{"compound": "rhombohedral KYHf2N4", "space_group": "R-3m, rhombohedral", "system": "temperature: 300", "method": "Boltzmann equation in PET-MAD, on a structure that the potential relaxed and DFT didn't", "share of the lattice thermal conductivity that is tunnelling between modes at 300 K by the Boltzmann equation in a learned potential [%]": 2.32, "share of the heat-carrying phonons' scattering that is by four-phonon collisions at 300 K by the Boltzmann equation in a learned potential [%]": 10.1, "free path beyond which half of the heat is carried at 300 K by the Boltzmann equation in a learned potential [nm]": 20.7, "lattice thermal conductivity along a at 300 K by the Boltzmann equation in a learned potential [W/(m K)]": 13.74, "lattice thermal conductivity along b at 300 K by the Boltzmann equation in a learned potential [W/(m K)]": 13.74, "lattice thermal conductivity along c at 300 K by the Boltzmann equation in a learned potential [W/(m K)]": 3.15}